rhombohedral NaTl2U3Se8 in R3m was studied in r2SCAN+rVV10, where its field gradient Vzz (Na) equals -0.14 ×10²¹ V/m², its field gradient's asymmetry (Na) equals 0.40, its quadrupole coupling size (Na) equals 0.345 MHz and its highest NQR line (Na) equals 0.177 MHz.

Within DFT-r2SCAN, tetragonal Ca2Pd4As3 in I-4m2 is found to have a field gradient Vzz (Ca) of 0.54 ×10²¹ V/m², a field gradient's asymmetry (Ca) of 0.27, a quadrupole coupling size (Ca) of 0.537 MHz and a highest NQR line (Ca) of 0.114 MHz.

Y3RhPt2Zn2Sn in Amm2 was studied in DFT-r2SCAN, where its field gradient Vzz (Rh) equals -4.77 ×10²¹ V/m², its field gradient's asymmetry (Rh) equals 0.53, its field gradient Vzz (Zn) equals 1.73 ×10²¹ V/m², its field gradient's asymmetry (Zn) equals 0.62, its quadrupole coupling size (Zn) equals 5.10 MHz and its highest NQR line (Zn) equals 1.44 MHz.

Within DFT-r2SCAN, orthorhombic Ti3AgN in Cmcm is found to have a field gradient Vzz (Ag) of 7.36 ×10²¹ V/m², a field gradient's asymmetry (Ag) of 0.01, a field gradient Vzz (N) of 0.49 ×10²¹ V/m², a field gradient's asymmetry (N) of 0.05, a quadrupole coupling size (N) of 0.245 MHz and a highest NQR line (N) of 0.187 MHz.

tetragonal Nb2NiRh in P4/mmm was studied in DFT-r2SCAN, where its field gradient Vzz (Nb) equals -2.13 ×10²¹ V/m², its field gradient's asymmetry (Nb) equals 0.23, its quadrupole coupling size (Nb) equals 16.4 MHz, its highest NQR line (Nb) equals 2.73 MHz, its field gradient Vzz (Ni) equals -1.71 ×10²¹ V/m² and its field gradient's asymmetry (Ni) equals 0.00.

YCrSbO6 in P-31c was studied in r2SCAN+U, where its field gradient Vzz (Y) equals -3.77 ×10²¹ V/m², its field gradient's asymmetry (Y) equals 0.00, its field gradient Vzz (Cr) equals 10.3 ×10²¹ V/m², its field gradient's asymmetry (Cr) equals 0.00, its quadrupole coupling size (Cr) equals 37.4 MHz and its highest NQR line (Cr) equals 18.7 MHz.

AgCoSe2 in R-3m was studied in DFT-r2SCAN, where its field gradient Vzz (Se) equals 7.16 ×10²¹ V/m² and its field gradient's asymmetry (Se) equals 0.00.

Within DFT-r2SCAN, rhombohedral Ba2CuZn6Al in R-3m is found to have a field gradient Vzz (Al) of 0.85 ×10²¹ V/m², a field gradient's asymmetry (Al) of 0.00, a quadrupole coupling size (Al) of 3.02 MHz and a highest NQR line (Al) of 0.906 MHz.